Computed values

Calculations on Sc12In3Al (space group P4/mmm) with r²SCAN yield an energy above hull (E_hull) of 23 meV/atom, a cohesive energy (E_coh) of 4.03 eV per atom, a D(E_F) of 0.63 per eV per atom, a band value of the electronic specific heat coefficient of 23.8 mJ/(mol K²) and a crystallographic density D_x of 4.14 g/cc. Calculations on Sn3In13 (space group Amm2, orthorhombic) with r²SCAN yield a cohesive energy (E_coh) of 2.52 eV per atom, a D(E_F) of 0.45 per eV per atom, a band value of the electronic specific heat coefficient of 17.0 mJ/(mol K²), a crystallographic density D_x of 7.17 g/cc and a formation energy with SOC of 0.036 eV per atom. Calculations on sinhalite (AlMgBO4) with harmonic phonons in HSE06 (as a correction to r2SCAN's) yield a phonon entropy at 298 K calculated with the HSE06 hybrid functional of 71.4 J/(mol K), a heat capacity at 298 K in the harmonic approximation (HSE06) of 102.9 J/(mol K), a HSE06 ratio of the top to the bottom of the first phonon gap (1 if gapless) of 1.05, an ω_max(Γ) (HSE06, no LO-TO splitting) of 1102 cm^-1, a largest imaginary phonon frequency (HSE06, given as negative, 0 if none) of 0 cm^-1 and a lowest zone-center optical phonon frequency (HSE06, imaginary shown as negative) of 134 cm^-1. With r2SCAN+U, we obtain for Ruddlesden-Popper CoSr2O4 a D(E_F) of 0.09 per eV per atom, a band value of the electronic specific heat coefficient of 1.54 mJ/(mol K²) and a crystallographic density D_x of 5.38 g/cc. Calculations on WInO3 (space group P-1, triclinic) with PET-MAD, harmonic, on a structure that the potential relaxed and DFT didn't yield an upper-to-lower edge frequency ratio of the lowest phonon band gap (machine-learning potential, 1 if no gap) of 1.1, a vibrational zero-point energy calculated with a machine learning force field of 61.7 meV/atom and a vibrational entropy at 298 K by a learned potential of 108.0 J/(mol K). Calculations on Ti5ZnIn4 (space group P4/mmm) with r²SCAN yield an energy above hull (E_hull) of 15 meV/atom, a cohesive energy (E_coh) of 3.71 eV per atom, a D(E_F) of 0.51 per eV per atom, a band value of the electronic specific heat coefficient of 11.9 mJ/(mol K²) and a crystallographic density D_x of 6.92 g/cc. Calculations on Al3Rh4Cr (space group Pmmm, orthorhombic) with r²SCAN yield an energy above hull (E_hull) of 4 meV/atom, a cohesive energy (E_coh) of 5.42 eV per atom, a D(E_F) of 0.49 per eV per atom, a band value of the electronic specific heat coefficient of 9.20 mJ/(mol K²) and a crystallographic density D_x of 8.44 g/cc. Calculations on GaMnSe3 (space group Pnma, orthorhombic) with r²SCAN yield a heat capacity at 50 K and constant volume of 44.5 J/(mol K), a heat capacity at 100 K and constant volume of 84.5 J/(mol K), a heat capacity at 200 K and constant volume of 111.5 J/(mol K), a heat capacity at 298 K and constant volume of 118.5 J/(mol K), a heat capacity at 600 K and constant volume of 123.0 J/(mol K) and a heat capacity at 1000 K and constant volume of 124.0 J/(mol K). Calculations on Sn2FeSr3O9 (space group P-3m1, trigonal) with r2SCAN+U yield an energy above hull (E_hull) of 58 meV/atom, a D(E_F) of 0.07 per eV per atom, a band value of the electronic specific heat coefficient of 2.4 mJ/(mol K²), a crystallographic density D_x of 6.07 g/cc and a formation energy with SOC of -2.398 eV per atom. Calculations on ordered Mg0.8Cd0.2S (space group P3m1, trigonal) with r²SCAN yield a heat capacity at 50 K and constant volume of 10.0 J/(mol K), a heat capacity at 100 K and constant volume of 23.2 J/(mol K), a heat capacity at 200 K and constant volume of 38.8 J/(mol K), a heat capacity at 298 K and constant volume of 44.2 J/(mol K), a heat capacity at 600 K and constant volume of 48.4 J/(mol K) and a heat capacity at 1000 K and constant volume of 49.4 J/(mol K). With r2SCAN, harmonic, at constant volume, we obtain for RuSi2 (space group Cmce) a lattice specific heat at 298 K in the harmonic approximation (r2SCAN) of 62.1 J/(mol K). With r2SCAN+rVV10, we obtain for HgAsP (space group R3m) a heat capacity at 50 K and constant volume of 36.3 J/(mol K), a heat capacity at 100 K and constant volume of 49.8 J/(mol K), a heat capacity at 200 K and constant volume of 64.2 J/(mol K), a heat capacity at 298 K and constant volume of 69.3 J/(mol K), a heat capacity at 600 K and constant volume of 73.2 J/(mol K) and a heat capacity at 1000 K and constant volume of 74.4 J/(mol K). With r²SCAN, we obtain for Co3Y2Si5 (space group C2/c, monoclinic) an energy above hull (E_hull) of 0.0 meV/atom, a cohesive energy (E_coh) of 5.29 eV per atom, a D(E_F) of 0.33 per eV per atom, a band value of the electronic specific heat coefficient of 7.7 mJ/(mol K²) and a crystallographic density D_x of 5.62 g/cc. Calculations on HfZrRuZn (space group I4/mmm) with PBEsol+DMFT yield an electronic heat capacity coefficient of 2.676 mJ/(mol K²). With r²SCAN, we obtain for IrRu3V2 (space group P2/m, monoclinic) an energy above hull (E_hull) of 85 meV/atom, a cohesive energy (E_coh) of 6.15 eV per atom, a D(E_F) of 0.77 per eV per atom, a band value of the electronic specific heat coefficient of 10.92 mJ/(mol K²), a crystallographic density D_x of 12.22 g/cc and a formation energy with SOC of -0.256 eV per atom. Calculations on PtRh2Mo (space group Amm2, orthorhombic) with r²SCAN yield an energy above hull (E_hull) of 29 meV/atom, a cohesive energy (E_coh) of 5.81 eV per atom, a D(E_F) of 0.87 per eV per atom, a band value of the electronic specific heat coefficient of 8.24 mJ/(mol K²), a crystallographic density D_x of 14.31 g/cc and a formation energy with SOC of -0.259 eV per atom. Calculations on a-GaZnSnOx (Ga:Zn:Sn = 63:32:5) with r2SCAN+rVV10 (remark: a learned potential made the glass) yield a S_vib(300 K) of 2.47 k_B per atom and an energy of zero-point motion of 67.3 meV/atom. Calculations on Np2KCl8 (space group P-1, triclinic) with r2SCAN+rVV10 yield an energy above hull (E_hull) of 2 meV/atom, a cohesive energy (E_coh) of 4.29 eV per atom, a D(E_F) of 0.48 per eV per atom, a band value of the electronic specific heat coefficient of 12.5 mJ/(mol K²), a crystallographic density D_x of 4.77 g/cc and a formation energy with SOC of -2.339 eV per atom. With r²SCAN, we obtain for Zn3La2Ge (space group Fmmm, orthorhombic) an energy above hull (E_hull) of 25 meV/atom, a cohesive energy (E_coh) of 3.27 eV per atom, a D(E_F) of 0.56 per eV per atom, a band value of the electronic specific heat coefficient of 7.92 mJ/(mol K²) and a crystallographic density D_x of 6.56 g/cc. With PBEsol+DMFT, we obtain for NiCo2Ta (space group I-4m2, tetragonal) (+4.5% shear, axes [100] and [001]) an electronic heat capacity coefficient of 36.676 mJ/(mol K²). With r²SCAN, we obtain for Ga2MgSr4 (space group R-3m, rhombohedral) an energy above hull (E_hull) of 79 meV/atom, a cohesive energy (E_coh) of 2.32 eV per atom, a D(E_F) of 0.68 per eV per atom, a band value of the electronic specific heat coefficient of 11.27 mJ/(mol K²) and a crystallographic density D_x of 3.51 g/cc. Calculations on Mo3WTe2Se2S4 (space group P3m1, trigonal) with r2SCAN+rVV10 yield an energy above hull (E_hull) of 58 meV/atom, a cohesive energy (E_coh) of 4.78 eV per atom, a D(E_F) of 0.06 per eV per atom, a band value of the electronic specific heat coefficient of 1.7 mJ/(mol K²), a crystallographic density D_x of 6.87 g/cc and a formation energy with SOC of -0.675 eV per atom. Calculations on Ga2Rh (space group Cmcm, orthorhombic) with r²SCAN yield an energy above hull (E_hull) of 13 meV/atom, a cohesive energy (E_coh) of 4.27 eV per atom, a D(E_F) of 0.31 per eV per atom, a band value of the electronic specific heat coefficient of 2.19 mJ/(mol K²) and a crystallographic density D_x of 8.86 g/cc. With harmonic phonons (r2SCAN+U, with PBEsol+U's Born charges), we obtain for Mo3FeCa2O12 (space group C2/c, monoclinic) a r2SCAN+U vibrational entropy S_vib at 298 K of 378 J/(mol K), a lowest phonon frequency at cell-doubling wave vectors (r2SCAN+U, negative if imaginary) of 32 cm^-1, a first phononic bandgap edge ratio f_upper/f_lower from r2SCAN+U (1 when there is no gap) of 1.63, a r2SCAN+U wavenumber of the highest optical mode at Γ excluding the non-analytical term of 899 cm^-1, a lowest q = 0 optical phonon wavenumber at the r2SCAN+U level (negative for an unstable mode) of 61 cm^-1 and a centroid of the r2SCAN+U phonon DOS of 372 cm^-1. Calculations on Ti5GaAs2 (space group I4/mcm) with r²SCAN yield an energy above hull (E_hull) of 0.0 meV/atom, a cohesive energy (E_coh) of 4.85 eV per atom, a D(E_F) of 0.53 per eV per atom, a band value of the electronic specific heat coefficient of 9.92 mJ/(mol K²) and a crystallographic density D_x of 6.07 g/cc. Calculations on Cu4MnMg (space group F-43m, cubic) with r²SCAN yield an energy above hull (E_hull) of 26 meV/atom, a cohesive energy (E_coh) of 3.49 eV per atom, a D(E_F) of 0.44 per eV per atom, a band value of the electronic specific heat coefficient of 6.18 mJ/(mol K²) and a crystallographic density D_x of 6.83 g/cc. Calculations on CuTc2Zr3 (space group P4/mmm, tetragonal) with r²SCAN yield an energy above hull (E_hull) of 0.0 meV/atom, a cohesive energy (E_coh) of 5.94 eV per atom, a D(E_F) of 0.73 per eV per atom, a band value of the electronic specific heat coefficient of 10.32 mJ/(mol K²) and a crystallographic density D_x of 8.38 g/cc. Calculations on V4AgS8 (space group F-43m, cubic) with r²SCAN yield an energy above hull (E_hull) of 32 meV/atom, a cohesive energy (E_coh) of 4.43 eV per atom, a D(E_F) of 0.74 per eV per atom, a band value of the electronic specific heat coefficient of 22.8 mJ/(mol K²) and a crystallographic density D_x of 3.95 g/cc. Calculations on AuPdV (space group C2/c, monoclinic) with PBEsol+DMFT yield an electronic heat capacity coefficient of 9.216 mJ/(mol K²). Calculations on La3Ni2O6 (space group I4/mmm) with r²SCAN yield an energy above hull (E_hull) of 53 meV/atom, a cohesive energy (E_coh) of 6.25 eV per atom, a D(E_F) of 0.14 per eV per atom, a band value of the electronic specific heat coefficient of 3.6 mJ/(mol K²) and a crystallographic density D_x of 6.90 g/cc. With r²SCAN, we obtain for NiEu2H6 (space group I4/mmm, tetragonal) an energy above hull (E_hull) of 0.0 meV/atom, a cohesive energy (E_coh) of 3.14 eV per atom, a D(E_F) of 0.56 per eV per atom, a band value of the electronic specific heat coefficient of 11.88 mJ/(mol K²) and a crystallographic density D_x of 6.84 g/cc. Calculations on Mo–Zr–Co amorphous alloy (52 at.% Mo, 36 at.% Zr and 12 at.% Co) with r²SCAN (remark: a learned potential made the glass) yield a S_vib(300 K) of 4.28 k_B per atom and an energy of zero-point motion of 28.5 meV/atom.